mullite-type Al₄Bi₂O₉ by r2SCAN meta-GGA → specific heat at constant volume at 298 K 0.392 kJ/(kg K)
Ba₆N₂Te₃ (space group No. 167) by r2SCAN+rVV10 → specific heat at constant volume at 298 K 0.214 kJ/(kg K)
tin sesquisulfide (space group No. 11) by r2SCAN+rVV10 → specific heat at constant volume at 298 K 0.347 kJ/(kg K)
SrFeIrO6 (space group P312) by r2SCAN+U → specific heat at constant volume at 298 K 0.401 kJ/(kg K)
GdO₃Ti (space group No. 62) by r2SCAN+U → specific heat at constant volume at 298 K 0.393 kJ/(kg K)
Cu2HgSiSe4 (space group Pmn21) by r2SCAN meta-GGA → specific heat at constant volume at 298 K 0.278 kJ/(kg K)
sodium tricyanomelaminate trihydrate (space group No. 190) by r2SCAN+rVV10 → specific heat at constant volume at 298 K 1.14 kJ/(kg K)
Ba₅OSe₄ (space group No. 79) by r2SCAN+rVV10 → specific heat at constant volume at 298 K 0.238 kJ/(kg K)
Ca₆NP₃ (space group No. 148) by r2SCAN+rVV10 → specific heat at constant volume at 298 K 0.651 kJ/(kg K)
RbCa(CO3)F (space group P-62m) by r2SCAN meta-GGA → specific heat at constant volume at 298 K 0.621 kJ/(kg K)
LiPSr (space group No. 194) by r2SCAN meta-GGA → specific heat at constant volume at 298 K 0.532 kJ/(kg K)
KYSiS4 (space group P21) by r2SCAN meta-GGA → specific heat at constant volume at 298 K 0.541 kJ/(kg K)
NH4Al(CO3)(OH)2 (space group Pnma) by r2SCAN+rVV10 → specific heat at constant volume at 298 K 1.13 kJ/(kg K)
F₄OV₂ (space group No. 15) by r2SCAN+U → specific heat at constant volume at 298 K 0.728 kJ/(kg K)
S₂SnSr (space group No. 14) by r2SCAN+rVV10 → specific heat at constant volume at 298 K 0.348 kJ/(kg K)
ordered Sr₀.₂₅Ca₀.₇₅Se (space group No. 123) by r2SCAN+rVV10 → specific heat at constant volume at 298 K 0.365 kJ/(kg K)
AuInSe₂ (space group No. 84) by r2SCAN+rVV10 → specific heat at constant volume at 298 K 0.204 kJ/(kg K)
Al₅P₃Se₃ (space group No. 25) by r2SCAN meta-GGA → specific heat at constant volume at 298 K 0.504 kJ/(kg K)
AlO₆ScY₂ (space group No. 14) by r2SCAN meta-GGA → specific heat at constant volume at 298 K 0.545 kJ/(kg K)
PbBrCl (space group Pnma) by r2SCAN+rVV10 → specific heat at constant volume at 298 K 0.226 kJ/(kg K)
BaO₃Pd (space group No. 185) by r2SCAN meta-GGA → specific heat at constant volume at 298 K 0.338 kJ/(kg K)
YWN3 (space group Pm) by r2SCAN meta-GGA → specific heat at constant volume at 298 K 0.288 kJ/(kg K)
BiFS (space group No. 62) by r2SCAN+rVV10 → specific heat at constant volume at 298 K 0.268 kJ/(kg K)
CuF3 (space group Im-3) by r2SCAN meta-GGA → specific heat at constant volume at 298 K 0.677 kJ/(kg K)